DFT results

Formula  Space group  Theory  Result
Bi2Sr5Te2S6  No. 164  r2SCAN+rVV10  computed layer band gap 1.86 eV; computed layer least direct gap 2.10 eV; computed layer band gap with spin-orbit coupling 0.98 eV
CrCu2Se4  No. 121  hybrid DFT (HSE06)  computed layer band gap 0.97 eV
InVBF6  No. 1  hybrid DFT (HSE06)  computed layer band gap 2.99 eV
NiBa2  No. 186  r2SCAN+rVV10  computed layer band gap 0.00 eV